Simulation summary

r²SCAN run on NaZnAs (P4/nmm) finished: energy above hull = 0.0 meV/atom, cohesive energy = 2.35 eV/atom, density = 4.48 g/cm³
r²SCAN+rVV10 run on Cs3TlCl6 (P2_1/c) finished: energy above hull = 41 meV/atom, cohesive energy = 3.08 eV/atom, density = 3.73 g/cm³, formation energy with spin-orbit coupling = -1.816 eV/atom
r²SCAN run on Sr3WN4 (C2/c) finished: energy above hull = 0.0 meV/atom, cohesive energy = 5.25 eV/atom, density = 5.51 g/cm³, formation energy with spin-orbit coupling = -1.177 eV/atom
r²SCAN+rVV10 run on Sn(CH3)2(SCN)2 (Pmmn) finished: energy above hull = 285 meV/atom, cohesive energy = 4.28 eV/atom, density = 2.18 g/cm³, formation energy with spin-orbit coupling = -0.013 eV/atom
r²SCAN+rVV10 run on C12H26Cl2N2O2 (P-1) finished: energy above hull = 115 meV/atom, cohesive energy = 4.22 eV/atom, density = 1.41 g/cm³
r²SCAN+rVV10 run on OsBrCl3 (P2_1/c) finished: energy above hull = 57 meV/atom, cohesive energy = 3.32 eV/atom, density = 4.98 g/cm³, formation energy with spin-orbit coupling = -0.524 eV/atom
r²SCAN+rVV10 run on Pb5CdBr12 (C2/m) finished: energy above hull = 39 meV/atom, cohesive energy = 2.94 eV/atom, density = 5.71 g/cm³, formation energy with spin-orbit coupling = -0.936 eV/atom
r²SCAN+rVV10 run on HoI2Cl (C2/m) (remark: 4f levels left out) finished: energy above hull = 20 meV/atom, density = 4.80 g/cm³, formation energy with spin-orbit coupling = -1.934 eV/atom
r²SCAN+rVV10 run on Cs3CdI5 (Pnma) finished: energy above hull = 0.0 meV/atom, cohesive energy = 2.67 eV/atom, density = 4.42 g/cm³, formation energy with spin-orbit coupling = -1.439 eV/atom
r²SCAN run on BaMnO2Se (Cmcm) finished: energy above hull = 99 meV/atom, cohesive energy = 4.81 eV/atom, density = 4.87 g/cm³
r²SCAN run on Rb2CeNpO6 (Fm-3m) finished: energy above hull = 45 meV/atom, cohesive energy = 5.65 eV/atom, density = 6.57 g/cm³, formation energy with spin-orbit coupling = -2.996 eV/atom
r²SCAN+rVV10 run on BAsO3 (P2_1/c) finished: energy above hull = 44 meV/atom, cohesive energy = 5.48 eV/atom, density = 3.56 g/cm³
r²SCAN+rVV10 run on C4H12AgCsN2O8S4 (C2/c) finished: energy above hull = 248 meV/atom, cohesive energy = 3.98 eV/atom, density = 2.64 g/cm³
r²SCAN run on CaAg2SiF8 (P2/m) finished: energy above hull = 81 meV/atom, cohesive energy = 4.46 eV/atom, density = 4.27 g/cm³
r²SCAN+rVV10 run on Y2OI3 (C2/m) finished: energy above hull = 42 meV/atom, cohesive energy = 4.88 eV/atom, density = 4.90 g/cm³, formation energy with spin-orbit coupling = -2.215 eV/atom
r²SCAN run on TaCoIrAl (F-43m) finished: energy above hull = 0.0 meV/atom, cohesive energy = 6.56 eV/atom, density = 13.31 g/cm³, formation energy with spin-orbit coupling = -0.719 eV/atom
r²SCAN run on Bi2BrF5 (Immm) finished: energy above hull = 34 meV/atom, cohesive energy = 3.57 eV/atom, density = 7.45 g/cm³, formation energy with spin-orbit coupling = -2.133 eV/atom
r²SCAN+U run on V4OF11 (P1) finished: energy above hull = 0.0 meV/atom, density = 3.54 g/cm³
r²SCAN+rVV10 run on PbMgGeCl6 (P-31c) finished: energy above hull = 54 meV/atom, cohesive energy = 3.37 eV/atom, density = 3.65 g/cm³, formation energy with spin-orbit coupling = -1.462 eV/atom
r²SCAN+U run on Cs2KCu2F7 (I4/mmm) finished: energy above hull = 29 meV/atom, density = 4.77 g/cm³
r²SCAN+rVV10 run on Ba2InTe4 (P-1) finished: energy above hull = 17 meV/atom, cohesive energy = 3.82 eV/atom, density = 5.57 g/cm³, formation energy with spin-orbit coupling = -1.369 eV/atom
r²SCAN run on KH2F3 (C2/c) finished: energy above hull = 10 meV/atom, cohesive energy = 3.55 eV/atom, density = 2.26 g/cm³ [measured: KH2F3 (phase not stated): density 2.06 g/cm³]
r²SCAN+rVV10 run on Cs2RbGaSb2 (Ibam) finished: energy above hull = 16 meV/atom, cohesive energy = 2.40 eV/atom, density = 4.38 g/cm³, formation energy with spin-orbit coupling = -0.564 eV/atom
r²SCAN+rVV10 run on HgIn2Te3Se (P1) finished: energy above hull = 8 meV/atom, cohesive energy = 2.74 eV/atom, density = 6.31 g/cm³, formation energy with spin-orbit coupling = -0.422 eV/atom
r²SCAN run on CsPdCr2O8 (P-3) finished: energy above hull = 18 meV/atom, cohesive energy = 4.48 eV/atom, density = 3.99 g/cm³
r²SCAN run on BaCdPF (P4/nmm) finished: energy above hull = 0.0 meV/atom, cohesive energy = 3.89 eV/atom, density = 5.53 g/cm³
r²SCAN+rVV10 run on thallium dilead pentabromide (I4/mcm) finished: energy above hull = 0.0 meV/atom, cohesive energy = 3.04 eV/atom, density = 6.89 g/cm³, formation energy with spin-orbit coupling = -0.954 eV/atom
r²SCAN+U+rVV10 run on CsCo2PuBr8 (R-3) finished: energy above hull = 62 meV/atom, density = 4.82 g/cm³, formation energy with spin-orbit coupling = -1.278 eV/atom
r²SCAN run on penkvilksite-1M (Na2TiSi4O11·2H2O) finished: energy above hull = 0.0 meV/atom, cohesive energy = 5.47 eV/atom, density = 2.61 g/cm³
r²SCAN+rVV10 run on Ag4ZnCl6 (Cc) finished: energy above hull = 41 meV/atom, cohesive energy = 2.86 eV/atom, density = 4.58 g/cm³
r²SCAN+U run on Mn2O(PO4) (Pnma) finished: energy above hull = 4 meV/atom, density = 3.82 g/cm³
r²SCAN run on sodalite-type Na4Al3Si3O12(BH4) finished: energy above hull = 0.0 meV/atom, cohesive energy = 5.34 eV/atom, density = 2.22 g/cm³